Calculated properties

Q: What does hybrid DFT (HSE06) give for rhombohedral HgAsP (No. 160)?
A: The ε$_{∞}$ is 13.4, the RI is 3.66, the birefringence is 0.633, the normal-incidence reflectance below the band gap is 0.326 and the high-frequency polarizability α$_{∞}$ is 14.2 Å³ per formula unit.

Task: estimate the DFT (r2SCAN) result for orthorhombic Cu$_{2}$O (red copper oxide) (No. 63) (remark: has imaginary modes).
Answer: most imaginary phonon frequency -23 cm^-1, upper limit of the phonon spectrum 697 cm^-1 and highest long-wavelength LO phonon frequency ω$_{LO}$ 697 cm^-1